CsBi [P2₁/c, no. 14] was studied in r²SCAN+rVV10, where its modulus of rigidity equals 5 GPa and its Young modulus equals 13 GPa.

Within DFT (r2SCAN), Zr₅Co₄Pt [P4/mmm, no. 123] is found to have a modulus of rigidity of 52.8 GPa, a Young modulus of 141 GPa, a Poisson ratio (ν) of 0.33, a calculated density of 8.66 g/cm³, a B of 139 GPa and an A^U of 0.11.

potassium trithioantimonate(III) [P2₁3, no. 198] was studied in r²SCAN+rVV10, where its modulus of rigidity equals 11 GPa and its Young modulus equals 27 GPa.

Sr2YMn3O8 [P4/mmm] was studied in r²SCAN+U, where its modulus of rigidity equals 78.6 GPa, its Young modulus equals 199 GPa, its Poisson ratio (ν) equals 0.27, its calculated density equals 5.41 g/cm³, its B equals 138 GPa and its A^U equals 0.48.

Ag₂PdRuF₈ [P1̄, no. 2] was studied in DFT (r2SCAN), where its modulus of rigidity equals 10.2 GPa, its Young modulus equals 28.1 GPa, its Poisson ratio (ν) equals 0.37, its calculated density equals 5.48 g/cm³, its B equals 32.4 GPa and its A^U equals 8.4.

Nb₅Ga₁₃ [Cmmm, no. 65] was studied in DFT (r2SCAN), where its modulus of rigidity equals 97.8 GPa, its Young modulus equals 237 GPa, its Poisson ratio (ν) equals 0.21, its calculated density equals 7.96 g/cm³, its B equals 137 GPa and its A^U equals 0.30.

Within DFT (r2SCAN), TaW [P2₁/m, no. 11] is found to have a modulus of rigidity of 78.8 GPa, a Young modulus of 214 GPa, a Poisson ratio (ν) of 0.36, a calculated density of 18 g/cm³, a B of 256 GPa and an A^U of 0.18.

MgCrO₄·5H₂O [P1̄, no. 2] was studied in r²SCAN+rVV10, where its modulus of rigidity equals 17.3 GPa, its Young modulus equals 44.9 GPa, its Poisson ratio (ν) equals 0.30, its calculated density equals 2.08 g/cm³, its B equals 35.5 GPa and its A^U equals 0.75. In experiments on it, the density is 1.954 g/cm³ (triclinic).

Within DFT (r2SCAN), Li₂CuAs [P6₃/mmc, no. 194] is found to have a modulus of rigidity of 41.5 GPa, a Young modulus of 100 GPa, a Poisson ratio (ν) of 0.21, a calculated density of 4.27 g/cm³, a B of 53.0 GPa and an A^U of 0.83.

Within r²SCAN+U, BaSrInWO₆ [C2/c, no. 15] is found to have a modulus of rigidity of 66.9 GPa, a Young modulus of 176 GPa, a Poisson ratio (ν) of 0.31, a calculated density of 7.45 g/cm³, a B of 158 GPa and an A^U of 0.07.

Within r²SCAN+rVV10, Nb₅S₂ [I4/mmm, no. 139] is found to have a modulus of rigidity of 37 GPa and a Young modulus of 99 GPa.

Ni₃Rh₂ [Immm, no. 71] was studied in DFT (r2SCAN), where its modulus of rigidity equals 106 GPa, its Young modulus equals 275 GPa, its Poisson ratio (ν) equals 0.30, its calculated density equals 10.5 g/cm³, its B equals 228 GPa and its A^U equals 0.70.

V₆AlAs [Pm3̄, no. 200] was studied in DFT (r2SCAN), where its modulus of rigidity equals 64.2 GPa, its Young modulus equals 173 GPa, its Poisson ratio (ν) equals 0.35, its calculated density equals 6.33 g/cm³, its B equals 186 GPa and its A^U equals 0.13.

Within DFT (r2SCAN), ScZrRuIr [F4̄3m, no. 216] is found to have a modulus of rigidity of 87.7 GPa, a Young modulus of 228 GPa, a Poisson ratio (ν) of 0.30, a calculated density of 10.5 g/cm³, a B of 187 GPa and an A^U of 0.05.

Within DFT (r2SCAN), Ca8N4S [F-43m] is found to have a modulus of rigidity of 16.0 GPa, a Young modulus of 43.8 GPa, a Poisson ratio (ν) of 0.37, a calculated density of 2.33 g/cm³, a B of 54.5 GPa and an A^U of 2.7.

Within DFT (r2SCAN), TaCrB [Pnma, no. 62] is found to have a modulus of rigidity of 194 GPa, a Young modulus of 476 GPa, a Poisson ratio (ν) of 0.23, a calculated density of 11.9 g/cm³, a B of 292 GPa and an A^U of 0.22.